Compound & Symmetry & Method & Average linear CTE at room temperature [×10⁻⁶ K⁻¹] & Average Grüneisen parameter at room temperature & Constant-pressure heat capacity at room temperature [J/(mol K)] & Absolute entropy at 298.15 K [J/(mol K)] \\
\hline
Pt$_{4}$Se$_{3}$S & I$\bar{4}$2m & r2SCAN & 4.008 & 0.761 & 184.32 & 265.68 \\